{"compound": "copper mercury manganese oxide (CuHgMn2O6)", "space_group": "C2/m", "method": "r2SCAN+U", "energy above the convex hull [meV atom⁻¹]": 33, "ρ_calc [g/cc]": 5.45, "E_form (SOC) [eV per atom]": -1.338}
{"compound": "copper beryllium tin telluride (Cu2BeSnTe4)", "space_group": "I-4", "method": "Boltzmann equation in r2SCAN+rVV10", "fraction of the phonon thermal conductivity carried by interband tunneling at room temperature (r2SCAN BTE) [%]": 1.00, "maximum-to-minimum directional phonon thermal conductivity ratio at room temperature from vdW-corrected r²SCAN": 1.2, "minimum over directions of the lattice thermal conductivity (LTC) at room temperature using r²SCAN with a dispersion correction [W/(m·K)]": 8.34, "mean phonon Γ/ω (r2SCAN+vdW, 300 K) [%]": 1.0, "direction-averaged lattice contribution to the thermal conductivity at room temperature from Boltzmann transport theory at the r2SCAN level [W/(m·K)]": 9.31}
{"compound": "Ruddlesden-Popper Mn2K3F7", "method": "r2SCAN+U", "cell volume per atom [Å^3/atom]": 16}
{"compound": "NaCu2CmF8", "space_group": "I422", "method": "r2SCAN+U", "energy above the convex hull [meV atom⁻¹]": 1, "ρ_calc [g/cc]": 5.90, "total magnetization [μB per formula unit]": 5, "E_form (SOC) [eV per atom]": -2.867}
{"compound": "TiSmO3Cl", "space_group": "C2/m", "method": "DFT-r2SCAN", "samarium 5d occupation number per atom": 1.2, "occupied Sm 5d band center relative to the valence band maximum [eV]": -2.26, "titanium 3d occupation number per atom": 1.9, "occupied Ti 3d band center relative to the valence band maximum [eV]": -2.62, "oxygen 2p occupation number per atom": 4.9, "occupied O 2p band center relative to the valence band maximum [eV]": -1.71}
{"compound": "RhSiTe", "space_group": "P21/c", "method": "r2SCAN with spin–orbit coupling", "remark": "The undoped crystal's own electrons and holes change the coefficient by 10 μV/K or more up to 10¹⁸ per cm³ at 600 K and up to 10¹⁹ at 900 K, and the second set's often at heavier doping and lower temperature too. Those values hang on the gap, and on giving electrons and holes the same relaxation time. r2SCAN usually makes a gap too narrow. HSE06 gives these bands a gap of 0.95 eV", "intrinsic Seebeck coefficient along the direction of highest electrical conductivity at 600 K [μV K⁻¹]": 254, "intrinsic Seebeck coefficient along the direction of highest electrical conductivity at 900 K [μV K⁻¹]": 196, "thermoelectric power of the undoped crystal along its second-best conducting axis at room temperature [μV K⁻¹]": 384, "thermoelectric power of the undoped crystal along its second-best conducting axis at 600 K [μV K⁻¹]": 163, "thermoelectric power of the undoped crystal along its second-best conducting axis at 900 K [μV K⁻¹]": 105}
{"compound": "barium magnesium germanide (BaMgGe)", "space_group": "P4/nmm", "system": "neutral V(Ge), Ge-rich", "method": "DFT-r2SCAN", "defect formation enthalpy ΔH_f [eV]": 2.8}
{"compound": "HgHfS2", "space_group": "R-3m", "method": "r2SCAN+D4", "remark": "with spin-orbit coupling", "energy relative to the most stable decomposition products [meV atom⁻¹]": 50}
{"compound": "BiBa2SbO6", "space_group": "Fm-3m", "system": "holes", "method": "HSE06 with spin–orbit coupling", "900 K Seebeck coefficient when doped to 1e+18 carriers per cubic centimeter [μV K⁻¹]": 719, "900 K Seebeck coefficient when doped to 1e+19 carriers per cubic centimeter [μV K⁻¹]": 520, "900 K Seebeck coefficient when doped to 1e+20 carriers per cubic centimeter [μV K⁻¹]": 322, "900 K Seebeck coefficient when doped to 1e+21 carriers per cubic centimeter [μV K⁻¹]": 128}
{"compound": "Ba2MgBi2 intermetallic", "space_group": "Cmc21", "method": "DFT-r2SCAN", "index of refraction for a-polarized light": 3.223, "n_b": 3.126, "refractive index for light polarized along the c axis": 3.175}
{"compound": "strontium vanadium oxide (SrV4O10)", "space_group": "Cm", "method": "r2SCAN+U shifted to the HSE06 gap", "calculated excess of the optical onset over the energy gap [eV]": 0.17, "direct optical absorption onset E_onset at 10 μm⁻¹ [eV]": 1.87, "limiting efficiency of a 0.5-micrometre-thick solar cell based on the direct absorption spectrum [%]": 25.3}
{"compound": "CoCu2B2O6", "space_group": "P21/c", "method": "r2SCAN+U", "average Bader charge of Cu [e]": 1.23, "average Bader charge of Co [e]": 1.46, "average Bader charge of B [e]": 2.41, "average Bader charge of O [e]": -1.46}
{"compound": "1L antimonene/PdBi2", "method": "r2SCAN+rVV10", "unrelaxed work of adhesion [J m-2]": 0.346, "vertical separation d_z at the interface [Å]": 3.309, "contact work function [eV]": 3.823, "vacuum level with the sheet relative to that without it [eV]": 0.184}
{"compound": "KTP-type KSnO5P", "system": "119Sn Mössbauer parameters", "method": "DFT-r2SCAN", "average isomer shift relative to CaSnO3 or SnO2 [mm/s]": 0.02}
{"compound": "CoZn3 intermetallic", "space_group": "P63/mmc", "method": "DFT-r2SCAN", "ε_1 at 633 nm": -7.6, "imaginary dielectric function ε_2(633 nm)": 22}
{"compound": "hafnium titanium nickel silicide (Hf2TiNi4Si4)", "space_group": "Immm", "system": "neutral V(Hf), periodic cell with 33 atoms", "method": "DFT (LDA)", "DOS within ~0.4 eV of E_F [states/eV per atom]": 0.548}